Computed values

Ti$_{8}$FeRuPd$_{2}$ in I4/mmm, #139
functional: MACE-MPA-0 (machine-learned potential)
cell volume per atom: 15.5 Å³/atom

AuIr$_{2}$Te$_{4}$ in Fd$\bar{3}$m, #227
functional: r2SCAN+rVV10
cell volume per atom: 25.1 Å³/atom

Sc$_{2}$Nb$_{4}$Al$_{3}$C$_{3}$ in C2/c, #15
functional: r2SCAN meta-GGA
cell volume per atom: 15.4 Å³/atom

Ba$_{2}$Y$_{3}$S$_{6}$ in C2/m, #12
functional: r2SCAN+rVV10
cell volume per atom: 27.4 Å³/atom

PtRuTe$_{4}$ in P2$_{1}$/c, #14
functional: r2SCAN+rVV10
cell volume per atom: 23.1 Å³/atom

ordered Ga$_{0.2}$Al$_{0.8}$ in R$\bar{3}$m, #166
functional: r2SCAN meta-GGA
cell volume per atom: 16.1 Å³/atom

Pb5Si3 in Cm
functional: r2SCAN+SOC
cell volume per atom: 32.5 Å³/atom

ZrNbW in Imma, #74
functional: r2SCAN meta-GGA
cell volume per atom: 19.3 Å³/atom

YUO$_{4}$ in Fddd, #70
functional: r2SCAN meta-GGA
cell volume per atom: 12.9 Å³/atom

Y$_{2}$Pt$_{4}$Zn$_{3}$Ga in P$\bar{4}$m2, #115
functional: r2SCAN meta-GGA
cell volume per atom: 18.1 Å³/atom

ordered AlP$_{0.75}$As$_{0.25}$ in R3m, #160
functional: DFT-LDA
cell volume per atom: 20.7 Å³/atom

CmMnPO in P4/nmm, #129
functional: r2SCAN meta-GGA
cell volume per atom: 16.9 Å³/atom